Computed values

Calculations on alpha-manganese(II) orthogermanate with r2SCAN+U yield a unit cell volume of 342.4 Å³, a number of atoms in the cell of 28 and a volume per atom of 12.23 Å³.

With r2SCAN+rVV10, we obtain for Sc3Ga5 (Pnma) a volume of the conventional unit cell of 570.9 Å³ and a number of atoms in the cell of 32.

With EAM (force field), we obtain for the Fe-Ni compound Fe$_3$Ni$_2$ (C2/m) a cell volume of 113.8 Å³ and a number of atoms in the cell of 10.

Calculations on C9H11Cl3N2O3 (P-1) with r2SCAN+rVV10 yield a unit-cell volume of 607.6 Å³ and a number of atoms in the cell of 56.

Calculations on ZnBPO (R3m) with r2SCAN meta-GGA yield a conventional cell volume (hexagonal axes, Z = 3) of 143.6 Å³.

Calculations on ordered Cr$_3$Sn$_{0.75}$Si$_{0.25}$ (Fm$\bar{3}$) with DFT (PBEsol) yield a volume of the unit cell of 817.2 Å³ and a number of atoms in the cell of 64.

With r2SCAN+rVV10, we obtain for cobalt manganese selenide (CoMnSe$_2$) (P$\bar{4}$m2) a cell volume (Z = 1) of 87.72 Å³.

With r2SCAN+rVV10, we obtain for sodium ruthenium chloride (NaRuCl$_6$) (R$\bar{3}$m) a unit cell volume (hexagonal axes, 24 atoms) of 668.2 Å³ and a volume per atom of 27.84 Å³.